r2SCAN meta-GGA predicts that tetragonal V7Au (I4/mmm, no. 139) has an unscreened Drude plasma frequency ħω_p of 3.95 eV, a minimum unscreened plasma energy over polarizations of 3.86 eV, an energy of the lowest plasmon mode of 14.71 eV, a plasmonic quality factor −ε1/ε2 at 633 nm of 0.22, a solar-weighted absorptance of an optically thick sample of 35 % and a light transmittance τv of a 10 nm layer of 20 %.
r2SCAN+rVV10 predicts that Y6AuTe5 (C2/m) has an unscreened Drude plasma frequency ħω_p of 2.39 eV, a minimum unscreened plasma energy over polarizations of 2.25 eV, an energy of the lowest plasmon mode of 15.44 eV, a solar-weighted absorptance of an optically thick sample of 61 %, a light transmittance τv of a 10 nm layer of 56 % and a width of the hyperbolic region of 0.00 eV.
r2SCAN meta-GGA gives CrB-type strontium monosilicide an unscreened Drude plasma frequency ħω_p of 2.28 eV, a minimum unscreened plasma energy over polarizations of 1.44 eV, an energy of the lowest plasmon mode of 12.08 eV, a solar-weighted absorptance of an optically thick sample of 63 %, a light transmittance τv of a 10 nm layer of 33 % and a width of the hyperbolic region of 0.00 eV.
r2SCAN meta-GGA predicts that orthorhombic MoNi (Cmcm, no. 63) has an unscreened Drude plasma frequency ħω_p of 5.70 eV, a minimum unscreened plasma energy over polarizations of 3.85 eV, an energy of the lowest plasmon mode of 15.55 eV, a solar-weighted absorptance of an optically thick sample of 34 %, a light transmittance τv of a 10 nm layer of 10 % and a width of the hyperbolic region of 0.00 eV.
r2SCAN meta-GGA gives tetragonal TiPt9Zn2 (P4/mmm, no. 123) an unscreened Drude plasma frequency ħω_p of 4.68 eV, a minimum unscreened plasma energy over polarizations of 4.05 eV, a solar-weighted absorptance of an optically thick sample of 35 %, a light transmittance τv of a 10 nm layer of 10 %, a width of the hyperbolic region of 0.00 eV and a mean imaginary part of the interband dielectric function from 800 to 2500 nm of 38.
r2SCAN meta-GGA predicts that tetragonal CaCu8P4 (I4/m, no. 87) has an unscreened Drude plasma frequency ħω_p of 3.52 eV, a minimum unscreened plasma energy over polarizations of 2.82 eV, an energy of the lowest plasmon mode of 16.75 eV, a solar-weighted absorptance of an optically thick sample of 53 %, a light transmittance τv of a 10 nm layer of 30 % and a width of the hyperbolic region of 0.00 eV.
r2SCAN meta-GGA predicts that cubic MnCoRuSb (F-43m, no. 216) has an unscreened Drude plasma frequency ħω_p of 4.26 eV, an energy of the lowest plasmon mode of 20.87 eV, a solar-weighted absorptance of an optically thick sample of 52 %, a light transmittance τv of a 10 nm layer of 22 % and a mean imaginary part of the interband dielectric function from 800 to 2500 nm of 10.
r2SCAN meta-GGA gives orthorhombic Zr3AlO (Cmcm, no. 63) an unscreened Drude plasma frequency ħω_p of 3.61 eV, a minimum unscreened plasma energy over polarizations of 1.90 eV, an energy of the lowest plasmon mode of 16.24 eV, a solar-weighted absorptance of an optically thick sample of 46 %, a light transmittance τv of a 10 nm layer of 25 % and a width of the hyperbolic region of 0.00 eV.
r2SCAN meta-GGA gives tetragonal YPt2Ag (P4/mmm, no. 123) an unscreened Drude plasma frequency ħω_p of 3.77 eV, a minimum unscreened plasma energy over polarizations of 3.60 eV, an energy of the lowest plasmon mode of 12.78 eV, a plasmonic quality factor −ε1/ε2 at 633 nm of 0.09, a solar-weighted absorptance of an optically thick sample of 42 % and a light transmittance τv of a 10 nm layer of 17 %.
r2SCAN meta-GGA predicts that hexagonal BaRh3In2 (P6/mmm, no. 191) has an unscreened Drude plasma frequency ħω_p of 4.78 eV, a minimum unscreened plasma energy over polarizations of 3.26 eV, an energy of the lowest plasmon mode of 10.31 eV, a plasmonic quality factor −ε1/ε2 at 633 nm of 0.28, a solar-weighted absorptance of an optically thick sample of 40 % and a light transmittance τv of a 10 nm layer of 34 %.
r2SCAN meta-GGA gives hexagonal Zr4SnC2Te (P-6m2, no. 187) an unscreened Drude plasma frequency ħω_p of 4.02 eV, a minimum unscreened plasma energy over polarizations of 2.07 eV, an energy of the lowest plasmon mode of 18.24 eV, a solar-weighted absorptance of an optically thick sample of 47 %, a light transmittance τv of a 10 nm layer of 31 % and a width of the hyperbolic region of 0.00 eV.
r2SCAN meta-GGA predicts that trigonal Ca3Pd4Bi2As2 (P-3m1, no. 164) has an unscreened Drude plasma frequency ħω_p of 3.21 eV, a minimum unscreened plasma energy over polarizations of 0.99 eV, an energy of the lowest plasmon mode of 12.92 eV, a solar-weighted absorptance of an optically thick sample of 48 %, a light transmittance τv of a 10 nm layer of 26 % and a width of the hyperbolic region of 0.27 eV.
r2SCAN meta-GGA gives orthorhombic V6W5Ge (Immm, no. 71) an unscreened Drude plasma frequency ħω_p of 3.83 eV, a minimum unscreened plasma energy over polarizations of 3.54 eV, an energy of the lowest plasmon mode of 23.08 eV, a solar-weighted absorptance of an optically thick sample of 38 %, a light transmittance τv of a 10 nm layer of 18 % and a width of the hyperbolic region of 0.00 eV.
r2SCAN+rVV10 gives cubic BaInBi4 (F-43m, no. 216) an unscreened Drude plasma frequency ħω_p of 5.23 eV, an energy of the lowest plasmon mode of 11.06 eV, a plasmonic quality factor −ε1/ε2 at 633 nm of 0.43, a solar-weighted absorptance of an optically thick sample of 29 %, a light transmittance τv of a 10 nm layer of 23 % and a mean imaginary part of the interband dielectric function from 800 to 2500 nm of 54.
r2SCAN meta-GGA gives tetragonal ScMn2B2 (I4/mmm, no. 139) an unscreened Drude plasma frequency ħω_p of 3.77 eV, a minimum unscreened plasma energy over polarizations of 2.32 eV, an energy of the lowest plasmon mode of 18.92 eV, a solar-weighted absorptance of an optically thick sample of 46 %, a light transmittance τv of a 10 nm layer of 15 % and a width of the hyperbolic region of 0.00 eV.
r2SCAN meta-GGA predicts that Hf4InAlC2 (P-6m2) has an unscreened Drude plasma frequency ħω_p of 4.19 eV, a minimum unscreened plasma energy over polarizations of 2.04 eV, an energy of the lowest plasmon mode of 15.88 eV, a solar-weighted absorptance of an optically thick sample of 49 %, a light transmittance τv of a 10 nm layer of 28 % and a width of the hyperbolic region of 0.00 eV.
r2SCAN meta-GGA predicts that rhombohedral YNiCu2Ga4 (R-3m, no. 166) has an unscreened Drude plasma frequency ħω_p of 5.57 eV, a minimum unscreened plasma energy over polarizations of 4.00 eV, an energy of the lowest plasmon mode of 14.44 eV, a solar-weighted absorptance of an optically thick sample of 40 %, a light transmittance τv of a 10 nm layer of 23 % and a width of the hyperbolic region of 0.00 eV.
r2SCAN meta-GGA predicts that monoclinic La2PtSi2 (C2/m, no. 12) has an unscreened Drude plasma frequency ħω_p of 2.01 eV, a minimum unscreened plasma energy over polarizations of 1.58 eV, an energy of the lowest plasmon mode of 13.71 eV, a solar-weighted absorptance of an optically thick sample of 52 %, a light transmittance τv of a 10 nm layer of 30 % and a width of the hyperbolic region of 0.00 eV.
r2SCAN meta-GGA predicts that tetragonal Ta4Rh5 (I4/mmm, no. 139) has an unscreened Drude plasma frequency ħω_p of 2.92 eV, a minimum unscreened plasma energy over polarizations of 2.66 eV, a solar-weighted absorptance of an optically thick sample of 42 %, a light transmittance τv of a 10 nm layer of 13 % and a mean imaginary part of the interband dielectric function from 800 to 2500 nm of 38.
r2SCAN meta-GGA predicts that rhombohedral Sc4Au3Sn (R-3m, no. 166) has an unscreened Drude plasma frequency ħω_p of 3.50 eV, an energy of the lowest plasmon mode of 12.82 eV, a solar-weighted absorptance of an optically thick sample of 48 %, a light transmittance τv of a 10 nm layer of 38 %, a width of the hyperbolic region of 0.00 eV and a mean imaginary part of the interband dielectric function from 800 to 2500 nm of 24.
r2SCAN meta-GGA predicts that orthorhombic PdGe2 (Pnnm, no. 58) has an unscreened Drude plasma frequency ħω_p of 5.30 eV, a minimum unscreened plasma energy over polarizations of 4.52 eV, an energy of the lowest plasmon mode of 16.66 eV, a solar-weighted absorptance of an optically thick sample of 42 %, a light transmittance τv of a 10 nm layer of 18 % and a width of the hyperbolic region of 0.00 eV.
r2SCAN meta-GGA gives cubic Ba2TbReO6 (Fm-3m, no. 225) an unscreened Drude plasma frequency ħω_p of 1.73 eV, an energy of the lowest plasmon mode of 0.93 eV, an above-plasmon transparency window width of 0.28 eV, a solar-weighted absorptance of an optically thick sample of 77 %, a light transmittance τv of a 10 nm layer of 97 % and a mean imaginary part of the interband dielectric function from 800 to 2500 nm of 2.6.
r2SCAN meta-GGA gives Sr2Au4GaGe3 (P-4m2) an unscreened Drude plasma frequency ħω_p of 5.25 eV, a minimum unscreened plasma energy over polarizations of 4.65 eV, an energy of the lowest plasmon mode of 12.81 eV, a plasmonic quality factor −ε1/ε2 at 633 nm of 0.34, a solar-weighted absorptance of an optically thick sample of 37 % and a light transmittance τv of a 10 nm layer of 32 %.
r2SCAN meta-GGA gives tetragonal ordered Mg2.5Zn0.5In (I4/mmm, no. 139) an unscreened Drude plasma frequency ħω_p of 7.85 eV, a minimum unscreened plasma energy over polarizations of 6.82 eV, an energy of the lowest plasmon mode of 11.44 eV, a plasmonic quality factor −ε1/ε2 at 633 nm of 2.3, a solar-weighted absorptance of an optically thick sample of 13 % and a light transmittance τv of a 10 nm layer of 18 %.